Calculated properties

1. AgO4Ru (space group No. 2): r²SCAN AFM–PM transition temperature TN 199 K, mean-field critical temperature 293 K, Curie–Weiss θ -220 K, magnon bandwidth 147 meV, maximum spin-wave velocity 81 km/s, minimum magnon velocity v_min 21 km/s
2. Cd3In (space group No. 221), (001) biaxial strain, ε = +0.8%: GGA-PBEsol (remark: without LO-TO splitting) highest phonon wavenumber at q = 0 (without LO–TO splitting) 122 cm^-1
3. FeMgP (space group No. 129): r2SCAN with spin–orbit coupling orbital moment per Fe atom (M ∥ c) 0.049 μ_B, Fe orbital moment for magnetization along the a axis 0.042 μ_B
4. Cu2S3TeV (space group No. 8), +1.5% biaxial (001) strain at constant perpendicular cell length: PBEsol+DMFT largest lasting magnetic moment of any d shell in the paramagnetic regime 0.057 μ_B, instantaneous d-shell moment (maximum over sites) 1.758 μ_B, QP mass enhancement 1.018
5. Co3InSnS2 (space group R-3m), (0001) surface, ending in In over S, from the bulk band edges: r²SCAN E_vac − E_CBM 4.68 eV
6. Cl6SnTi (space group No. 146), (01-12)-oriented surface: r2SCAN+rVV10 (remark: may be polar) surface energy per unit area 0.24 J m-2
7. H5PdRb3 (space group No. 127), hydrogen-site vacancy, 2b site (0, 0, 0.5), in equilibrium with the compound's decomposition products: r2SCAN with HSE06 band edges (remark: further charges may be stable) E_form at the VBM (q = +1) -1.98 eV, E_form at the VBM (q = 0) 0.59 eV, E_form at the VBM (q = -1) 4.16 eV
8. InAlO3 (space group R-3), at 300 K: r²SCAN Λ_median of heat-carrying phonons 95 nm, median velocity of the phonons responsible for heat conduction 4.0 km/s, median lifetime of heat-carrying phonons 20 ps